DFT results

## monoclinic Rb₂Cm₃O₆ in C2/m
r2SCAN results
spin-orbit-corrected formation energy per atom: -2.788 eV/atom
Fermi-level density of states g(E_F) in the presence of SOC: 0.75 per eV per atom